DFT results

## Al3Cu in Pm-3m
PBEsol results
density ρ: 4.060 g/cc
average nearest-neighbor distance: 2.754 angstrom
lattice parameter a: 3.895 angstrom
mean interatomic distance between copper and its 12 nearest neighbouring atoms: 2.754 angstrom
mean interatomic distance between aluminum and its 12 nearest neighbouring atoms: 2.754 angstrom